SrZnGaAl2 in Imm2 by r²SCAN -> electronic DOS at the Fermi energy 0.24 per eV per atom
Co2VGa in Fm-3m by r²SCAN -> electronic DOS at the Fermi energy 0.28 per eV per atom
Sc5CoAl4 in P4/mmm by r²SCAN -> electronic DOS at the Fermi energy 0.37 per eV per atom
TaPd6Cu3 in P21/m by r²SCAN -> electronic DOS at the Fermi energy 0.39 per eV per atom